DFT results

Formula  Symmetry  Theory  Result
V2MoO8  Cmm2  PET-OMAD-S (machine-learned potential)  unit-cell volume (22 atoms) 285.1 Å³
AuSb7Te  P3m1, trigonal  r²SCAN  unit cell volume 261.9 Å³; number of atoms in the cell 9
W3Mo3Co7  R3m, rhombohedral  PBEsol  unit-cell volume (hexagonal axes) 481.2 Å³; number of atoms in the cell 39
PbY2ZrO6  I-42m, tetragonal  PBEsol  unit-cell volume 284.9 Å³; number of formula units Z 2
ordered TiTa0.5Nb0.5O4  Pnc2, orthorhombic  PBEsol  unit-cell volume 260.6 Å³; number of atoms in the cell 24; volume per atom 10.86 Å³
B1 zirconium nitride  -  PBEsol  cell volume (8 atoms) 94.46 Å³
2H-MoTe2  P63/mmc  r²SCAN+rVV10  volume of the conventional unit cell 154.1 Å³; number of atoms in the cell 6
Sc3Ru2Pt  P4/mmm, tetragonal  MACE-MPA-0 (machine-learned potential)  conventional cell volume (Z = 1) 101.1 Å³
ordered Hf0.25Zr0.5Ti0.25Se2  Amm2, orthorhombic  SevenNet-l3i5 (machine-learned potential)  unit cell volume 653.6 Å³; number of atoms in the cell 24
InBN2  P-4m2, tetragonal  PET-OMat-S (machine-learned potential)  cell volume 40.82 Å³; number of atoms in the cell 4
RaZnCl2F2  Cmc21  r²SCAN  conventional cell volume 499.7 Å³; number of formula units Z 4
Sn2Ge7Si3  P3m1, trigonal  GFN1-xTB (tight binding)  volume of the unit cell 297.5 Å³; number of formula units Z 1
ordered AlP0.4As0.2Sb0.4  I-4m2, tetragonal  PET-OMAD-S+D3(BJ) (machine-learned potential)  unit cell volume (20 atoms) 468.4 Å³
TiNb11  Immm, orthorhombic  PBEsol  unit-cell volume 416.8 Å³; number of atoms in the cell 24
Ba3Sn2TiO9  P4/mmm, tetragonal  r²SCAN  volume of the unit cell 205.4 Å³; number of formula units Z 1
ZnCo2Al2O7  R3m  r²SCAN  volume of the conventional unit cell (hexagonal axes, 36 atoms) 334.8 Å³
BeZnSnPbAs4  I-4  PBEsol  cell volume 383.3 Å³; number of atoms in the cell 16
NaAlP2S6  C2, monoclinic  LDA  conventional cell volume (Z = 2) 393.7 Å³; volume per atom 19.69 Å³
SrCa2LaIr  P4/mmm, tetragonal  r²SCAN  volume of the unit cell 194.7 Å³; number of atoms in the cell 5
PtPdSi  F-43m, cubic  PBEsol  unit-cell volume 182.6 Å³; number of formula units Z 4; volume per atom 15.22 Å³
Ni2Ag2Cu3Al3  Cm  PET-OMat-S (machine-learned potential)  volume of the unit cell 283.8 Å³; number of formula units Z 2; volume per atom 14.19 Å³
Ca2AlN4  I4/mmm, tetragonal  SevenNet-0 (machine-learned potential)  unit-cell volume (Z = 2) 180.7 Å³
LiSr2AlSi2  Ibam, orthorhombic  PBEsol  cell volume V (Z = 4) 555.4 Å³
Er3Zn6Si2  R-3m  r²SCAN  volume of the conventional unit cell (hexagonal axes, 33 atoms) 597.0 Å³
PrZr3F15  R3m  r²SCAN  unit cell volume (hexagonal axes, Z = 3) 817.4 Å³
Pt3PdSi2  C222, orthorhombic  r²SCAN  unit cell volume (12 atoms) 184.8 Å³; volume per atom 15.40 Å³
ZnGa2S2Te2  P1  r²SCAN  volume of the conventional unit cell 180.6 Å³; number of formula units Z 1; volume per atom 25.81 Å³
SrThSbS  P4/nmm, tetragonal  r²SCAN+rVV10  unit cell volume 239.7 Å³; number of atoms in the cell 8; volume per atom 29.96 Å³
ordered Ga0.8Al0.2As0.2Sb0.8  R3m, rhombohedral  r²SCAN  volume of the unit cell (hexagonal axes, 30 atoms) 833.0 Å³; volume per atom 27.77 Å³
Y3BiO6  P-1, triclinic  r²SCAN+rVV10  conventional cell volume (Z = 2) 308.0 Å³
α-bismuth trifluoride  -  r²SCAN  unit cell volume 186.1 Å³; number of formula units Z 4
YNbO4 (yttrium niobate)  P2/c, monoclinic  AM05  volume of the unit cell 145.5 Å³; number of atoms in the cell 12